DFT results

orthorhombic K2SO4(100)/cubic ZnSe(110) by r²SCAN+rVV10 with HSE06 band edges => VBM of K2SO4 relative to ZnSe -1.76 eV, CBM of K2SO4 relative to ZnSe 3.48 eV
Pnma BaCu2Se2(101) on R-3m Bi2GeTe4(0001) by r²SCAN+rVV10 with HSE06 band edges => VBM of BaCu2Se2 relative to Bi2GeTe4 0.426 eV, CBM of BaCu2Se2 relative to Bi2GeTe4 1.77 eV
cubic CaSe(100)/tetragonal AuI(001) by r²SCAN+rVV10 with HSE06 band edges => VBM of CaSe relative to AuI 0.21 eV, CBM of CaSe relative to AuI 0.95 eV
orthorhombic Ca2SiO4(100)/rhombohedral RbTbSe2(10-11) by r²SCAN+rVV10 with HSE06 band edges (remark: 4f levels left out) => VBM of Ca2SiO4 relative to RbTbSe2 -0.956 eV, CBM of Ca2SiO4 relative to RbTbSe2 2.44 eV
P-421m AgYTe2(100) on P-4m2 InGaAs2(112) [zincblende (110)] by r²SCAN+rVV10 with HSE06 band edges => VBM of AgYTe2 relative to InGaAs2 -0.0561 eV, CBM of AgYTe2 relative to InGaAs2 0.822 eV
rhombohedral Sb2Te3(0001)/rhombohedral YOF(0001) by r²SCAN+rVV10 with HSE06 band edges => VBM of Sb2Te3 relative to YOF 2.75 eV, CBM of Sb2Te3 relative to YOF -3.70 eV
tetragonal AlInP2(100) [zincblende (110)]/tetragonal Ga2AsP(100) [zincblende (110)] by r²SCAN+rVV10 with HSE06 band edges => VBM of AlInP2 relative to Ga2AsP -0.455 eV, CBM of AlInP2 relative to Ga2AsP -0.0282 eV
orthorhombic Ca3VN3(100)/tetragonal HfO2(001) by r²SCAN+rVV10 with HSE06 band edges => VBM of Ca3VN3 relative to HfO2 4.34 eV, CBM of Ca3VN3 relative to HfO2 -0.0582 eV
orthorhombic Ca2Ge(001)/trigonal SrMg2As2(10-11) by r²SCAN+rVV10 with HSE06 band edges => VBM of Ca2Ge relative to SrMg2As2 1.28 eV, CBM of Ca2Ge relative to SrMg2As2 0.120 eV
R3m MoS2(0001) on P-6m2 GaSe(0001) by r²SCAN+rVV10 with HSE06 band edges => VBM of MoS2 relative to GaSe -0.327 eV, CBM of MoS2 relative to GaSe -0.697 eV
Fm-3m ZrO2(111) on Fm-3m PbSe(100) by r²SCAN+rVV10 with HSE06 band edges => VBM of ZrO2 relative to PbSe -3.01 eV
cubic AlAs(110)/orthorhombic Sr3GeO(100) by r²SCAN+rVV10 with HSE06 band edges => VBM of AlAs relative to Sr3GeO -1.56 eV, CBM of AlAs relative to Sr3GeO -0.237 eV
cubic Si(110)/cubic SiGe(110), coincidence cell 2 by r²SCAN+rVV10 (remark: this method missed its lab check) => VBM of Si relative to SiGe -0.38 eV, CBM of Si relative to SiGe -0.32 eV; vs experimental value: the interface of Si with Si0.5Ge0.5: valence band offset = 360 meV (Si0.5Ge0.5's edge is the higher, film, strained, on unstrained Si (y = 0), error 60 meV, in situ x-ray photoemission), conduction band offset = 185 meV (Si0.5Ge0.5's edge is the higher, film, 298 K, strain-symmetrized superlattice, I-V transport)
cubic AlP(100)/TiO2(112) (I41/amd) by r²SCAN+rVV10 with HSE06 band edges => VBM of AlP relative to TiO2 2.43 eV, CBM of AlP relative to TiO2 1.10 eV
hexagonal MoTe2(0001)/orthorhombic SnS(100) by r²SCAN+rVV10 with HSE06 band edges => VBM of MoTe2 relative to SnS -0.36 eV
P21/c XeF4(100) on P63/m Si3N4(11-20) by r²SCAN+rVV10 with HSE06 band edges => VBM of XeF4 relative to Si3N4 -1.36 eV, CBM of XeF4 relative to Si3N4 -2.51 eV
Fm-3m HfO2(111) on I41/amd NbBO4(100) by r²SCAN+rVV10 with HSE06 band edges => VBM of HfO2 relative to NbBO4 0.26 eV, CBM of HfO2 relative to NbBO4 1.38 eV
Fm-3m PrN(100) on P63mc AlN(11-20) by r²SCAN+rVV10 with HSE06 band edges (remark: 4f levels left out) => VBM of PrN relative to AlN 0.730 eV, CBM of PrN relative to AlN -4.50 eV
orthorhombic PbBr2(001)/rhombohedral MoS2(0001) by r²SCAN+rVV10 with HSE06 band edges => VBM of PbBr2 relative to MoS2 -1.21 eV
cubic InAs(111)A/hexagonal CdSe(0001)B by r²SCAN+rVV10 with HSE06 band edges => VBM of InAs relative to CdSe 1.14 eV, CBM of InAs relative to CdSe -0.03 eV
Pmc21 ScAlN2(100) [wurtzite (11-20)] on I41/amd LuVO4(110) by r²SCAN+rVV10 with HSE06 band edges => VBM of ScAlN2 relative to LuVO4 2.43 eV, CBM of ScAlN2 relative to LuVO4 2.22 eV
tetragonal CaGeN2(001)/monoclinic InGa3N4(010) [wurtzite (11-20)] by r²SCAN+rVV10 with HSE06 band edges => VBM of CaGeN2 relative to InGa3N4 -1.06 eV, CBM of CaGeN2 relative to InGa3N4 0.76 eV
tetragonal BaHBr(001)/monoclinic CuNbO3(110) by r²SCAN+rVV10 with HSE06 band edges => VBM of BaHBr relative to CuNbO3 0.207 eV, CBM of BaHBr relative to CuNbO3 2.05 eV
InSe(0001) (P63/mmc)/trigonal Te(10-10) by r²SCAN+rVV10 with HSE06 band edges => VBM of InSe relative to Te -0.96 eV, CBM of InSe relative to Te -0.25 eV